Calculated properties

formula & symmetry & system & theory & remark & result \\
\hline
TiPtNi2 & Cmcm, No. 63 & - & SOGGA11 & - & density of states within about 0.2 eV of the Fermi level 0.351 states/eV per atom \\
barium tetragermanate-type BaSi4O9 & P321, No. 150 & K_Ba center & r2SCAN with HSE06 band edges & further charges may be stable & emission width at 300 K (electron capture at charge 0) 0.88 eV \\
Pt3Cu4Au & I4/mmm, No. 139 & - & DFT-r2SCAN & metallic, and in good metals electrons carry most of the heat & bulk over shear modulus 3.33; longitudinal sound speed 4.22 km/s; transverse sound speed 1.95 km/s; mean sound speed 2.20 km/s; Debye temperature 274 K; minimum lattice thermal conductivity 0.79 W/(m K) \\
POCl3 & Pmn2_1, No. 31 & P = 4.5 GPa & HSE06+D3 & - & calculated band gap 6.36 eV \\